Calculated properties

- AuInSTe in R3m: PET-MAD-S 1.6 (machine-learned potential) unit cell volume (hexagonal axes, 12 atoms) 337.7 Å³